DFT results

SevenNet-l3i5 (machine-learned potential) predicts that monoclinic BiCo₂K₃O₆ [C2/m] (remark: not the ground state) has a unit-cell volume (24 atoms) of 345.0 Å³ and a volume per atom of 14.38 Å³.
PET-OMat-S (machine-learned potential) gives trigonal Al₂MgSi₂ [P-3m1] a unit-cell volume of 96.14 Å³, a number of formula units Z of 1 and a volume per atom of 19.23 Å³.
mBEEF predicts that rhombohedral ZnHg₃STe₃ [R3m] has a unit-cell volume (hexagonal axes) of 744.9 Å³, a number of atoms in the cell of 24 and a volume per atom of 31.04 Å³.
PBEsol predicts that trigonal AlIn₅N₆ [P3m1] has a unit-cell volume of 175.9 Å³, a number of atoms in the cell of 12 and a volume per atom of 14.65 Å³.